DFT results

Task: estimate the r2SCAN meta-GGA result for Fe4Ti2O9 [P-3].
Answer: unit cell volume 305.4 Å³, number of atoms in the cell 30 and volume per atom 10.18 Å³

Q: What does r²SCAN+U give for cubic YCu3O3 [Im-3, No. 204]?
A: The cell volume V (56 atoms) is 737.0 Å³.